crystal, space group, theory, result
ZrSi3O8, C2/m, rigid-ion Morse (force field), conventional cell volume (24 atoms) 224.7 Å³
Bi5Os2O12, C2/m, r2SCAN meta-GGA, conventional cell volume (Z = 2) 557.8 Å³
beta-Ga2Se3, Cc, PET-OMAD-S (machine-learned potential), conventional cell volume 489.4 Å³; number of atoms in the cell 20
YGaSi2, P4/mmm, HSE06 hybrid DFT, conventional cell volume (4 atoms) 72.76 Å³